Calculated properties

When Mg5Ag (space group #123) is calculated with DFT (r2SCAN), the imaginary part of the interband dielectric function at 0.5 eV is 69, the imaginary part of the interband dielectric function at 0.75 eV is 77, the imaginary part of the interband dielectric function at 1 eV is 67, the imaginary part of the interband dielectric function at 1.25 eV is 45, the imaginary part of the interband dielectric function at 1.5 eV is 28 and the imaginary part of the interband dielectric function at 2 eV is 12.